DFT results

derived from HSE06, and from the study of doping limits (r²SCAN+rVV10, against HSE06's band edges) gives copper diphosphide (CuP2) (P21/c) a Fermi energy range ΔEF between the two doping limits of 2.26 eV.